Computed values

DFT (r2SCAN) gives Pt3Mg5 [No. 140] a density of states at the Fermi level of 0.33 per eV per atom.
DFT-PBEsol predicts that InZr2Sc [No. 139] has a net spin moment of 0.0 μ_B/atom.
DFT (r2SCAN) predicts that L12 Mn3Sb has a vibrational contribution to the free energy at 50 K of 27 meV per atom, a vibrational contribution to the free energy at 100 K of 23 meV per atom, a vibrational contribution to the free energy at 200 K of 2 meV per atom, a vibrational contribution to the free energy at 298 K of -30 meV per atom, a vibrational contribution to the free energy at 600 K of -171 meV per atom and a vibrational contribution to the free energy at 1000 K of -418 meV per atom.
DFT (r2SCAN) gives PdIrHf2 [No. 12] a 5d-projected electron count per Hf site in the occupied bands of 2.9, an E_F-referenced center of mass of the occupied Hf 5d partial DOS of -2.79 eV, a 5d-projected electron count per Ir site in the occupied bands of 7.9, an E_F-referenced center of mass of the occupied Ir 5d partial DOS of -3.38 eV, a 4d-projected electron count per Pd site in the occupied bands of 9.2 and an E_F-referenced center of mass of the occupied Pd 4d partial DOS of -3.82 eV.